{"compound": "Sn2O3", "space_group": "C2/m", "method": "r2SCAN+rVV10", "formation energy [eV/atom]": -1.6}
{"compound": "SnSe2", "space_group": "No. 227", "method": "HSE06+D3(BJ)", "remark": "doubtful: it includes the strain energy of another functional's geometry", "energy relative to the octahedral (1T) structure [meV/atom]": 8.14}